Computed values

With LAK, we obtain for L10 MnPd (space group P4/mmm) a total spin moment of 0.00 μB/formula unit.